r2SCAN run on La2Rh3Al9 (Cmcm) finished: volume of the conventional unit cell (Z = 4) = 980.6 Å³, volume per atom = 17.51 Å³
r2SCAN run on Y4PtGa3 (Pmm2) finished: cell volume V (8 atoms) = 187.4 Å³
MS2 run on MnP-type NiSi (Pnma) finished: unit cell volume = 93.80 Å³, number of atoms in the cell = 8
PET-OMat-S (machine-learned potential) run on MoGeSi (I4mm, No. 107) finished: conventional cell volume = 86.63 Å³, number of formula units Z = 2
r2SCAN+U+rVV10 run on Cu₂RuO₅ (I4mm, No. 107) finished: unit cell volume = 255.2 Å³, number of formula units Z = 2, volume per atom = 15.95 Å³
r2SCAN run on KAlSe₂ (I4/mcm, No. 140) finished: unit cell volume = 419.2 Å³, number of atoms in the cell = 16
r2SCAN+rVV10 run on Hf₄CN (I4₁md, No. 109) finished: volume of the conventional unit cell = 376.8 Å³, number of formula units Z = 4
PBEsol+D3 run on InGaSSe₂ (R3m, No. 160) finished: cell volume (hexagonal axes) = 362.2 Å³, number of atoms in the cell = 15
revPBE run on Ni₂NbSn (Fm3̄m, No. 225) finished: unit cell volume = 242.1 Å³, number of formula units Z = 4, volume per atom = 15.13 Å³
PBEsol run on Ta₅Pb₂C₃ (R3̄m, No. 166) finished: unit-cell volume (hexagonal axes, 30 atoms) = 448.2 Å³, volume per atom = 14.94 Å³
r2SCAN run on NaCaVO4 (Cmcm) finished: unit cell volume (Z = 4) = 388.1 Å³
AM05 run on CaSrHf₂O₆ (P4/mmm, No. 123) finished: volume of the conventional unit cell = 136.0 Å³, number of formula units Z = 1